Calculated properties

1. AgAlPCl (R3m): PBE+D3(BJ) conventional cell volume (hexagonal axes, 12 atoms) 227.4 Å³
2. LaSeF (P6$_3$/mmc, hexagonal): r²SCAN+rVV10 conventional cell volume (12 atoms) 300.6 Å³
3. Mg$_2$Zn$_4$Se$_4$TeS (Cm, monoclinic): MACE-MPA-0 (machine-learned potential) conventional cell volume 604.9 Å³, number of formula units Z 2
4. K$_2$YTe$_2$F (Cmmm, orthorhombic): BLYP conventional cell volume (Z = 2) 400.7 Å³
5. MgPd2Ga2Sn (R3m): LDA conventional cell volume (hexagonal axes) 329.0 Å³, number of atoms in the cell 18, volume per atom 18.28 Å³
6. Co3Pd4Sn4 (P3m1): PBEsol conventional cell volume 173.5 Å³, number of atoms in the cell 11
7. beta-CsSnI$_3$: r2SCAN conventional cell volume 475.2 Å³, number of formula units Z 2
8. cobalt silicide Co$_5$Si (Amm2, orthorhombic): PBEsol (remark: doubtful: it relaxed to a cell whose proportions differ from the given one's by over 8%) conventional cell volume 123.9 Å³, number of atoms in the cell 12, volume per atom 10.33 Å³
9. Sn$_8$Ge(SCN)$_7$NSF$_8$ (Cm, monoclinic): HSE06+D3 conventional cell volume 1566 Å³, number of formula units Z 2
10. type-I clathrate Ba$_4$Cu$_3$Ge$_{20}$: MS2 conventional cell volume 1190 Å³, number of atoms in the cell 54, volume per atom 22.03 Å³
11. LaCr3Sn (P21/m): r2SCAN conventional cell volume 1249 Å³, number of atoms in the cell 60
12. BaGa$_2$B$_2$S$_7$ (R32, rhombohedral): WC conventional cell volume (hexagonal axes, 36 atoms) 1007 Å³, volume per atom 27.97 Å³
13. zirconium niobium germanide ZrNbGe (I4/mmm, tetragonal): r2SCAN conventional cell volume 223.4 Å³, number of atoms in the cell 12
14. BaAl$_2$O(BO$_3$)$_2$ (Cm, monoclinic): r2SCAN conventional cell volume 382.8 Å³, number of formula units Z 2, volume per atom 15.95 Å³
15. calcium titanium nitride CaTi$_7$N$_8$ (Fm$\bar{3}$m, cubic): r2SCAN conventional cell volume (64 atoms) 634.9 Å³, volume per atom 9.920 Å³
16. yttrium scandium aluminum nitride YScAl$_2$N$_4$ (P4mm, tetragonal): PBEsol conventional cell volume (8 atoms) 87.28 Å³
17. Ge$_2$VS$_7$ (C2/m, monoclinic): r²SCAN+rVV10 conventional cell volume 853.6 Å³, number of formula units Z 4, volume per atom 21.34 Å³
18. ZrTaCN (P4/mmm, tetragonal): r2SCAN conventional cell volume (Z = 1) 46.36 Å³
19. niobium palladium platinum germanide Nb$_2$PdPtGe$_2$ (Pmc2$_1$, orthorhombic): MS-B86bl conventional cell volume 189.1 Å³, number of formula units Z 2
20. CaBi2Te4 (R-3m): HSE06 conventional cell volume (hexagonal axes) 754.7 Å³, number of formula units Z 3
21. Ba2Lu2Se5 (Ima2): r2SCAN conventional cell volume 1195 Å³, number of formula units Z 4
22. V-Cr compound VCr$_3$ (Immm, orthorhombic): TM conventional cell volume 93.06 Å³, number of formula units Z 2
23. Ti$_2$N$_2$O (Cmc2$_1$, orthorhombic): MACE-MPA-0 (machine-learned potential) conventional cell volume (Z = 4) 337.1 Å³
24. Sr$_3$Si$_2$As$_4$ (C2/c, monoclinic): LAK conventional cell volume 1006 Å³, number of atoms in the cell 36